F22Pb8Zn3 (P-1, no. 2) was studied in r2SCAN, where its unit-cell volume (Z = 2) equals 966.2 Å³ and its volume per atom equals 14.64 Å³.

CHf4In2P (P-3m1, no. 164) was studied in r2SCAN, where its unit-cell volume equals 152.2 Å³ and its number of formula units Z equals 1.

InLi3P2 (Cmce, no. 64) was studied in HSE06, where its unit-cell volume equals 865.9 Å³, its number of formula units Z equals 8 and its volume per atom equals 18.04 Å³.

C4NbTa2V (R-3m, no. 166) was studied in PBEsol, where its unit-cell volume (hexagonal axes, 24 atoms) equals 250.7 Å³.

Within r2SCAN, Ca6SSe4Te (C2/m, no. 12) is found to have a unit-cell volume of 639.5 Å³, a number of atoms in the cell of 24 and a volume per atom of 26.64 Å³.

Sc3Hf5N8 (R-3m) was studied in r2SCAN, where its unit-cell volume (hexagonal axes, 48 atoms) equals 550.6 Å³ and its volume per atom equals 11.47 Å³.

BGa3NP3 (Cm, no. 8) was studied in PBEsol, where its unit-cell volume equals 250.5 Å³ and its number of atoms in the cell equals 16.

C2Ge2SnTa5 (R3m, no. 160) was studied in r2SCAN+SOC, where its unit-cell volume (hexagonal axes) equals 536.5 Å³ and its number of atoms in the cell equals 30.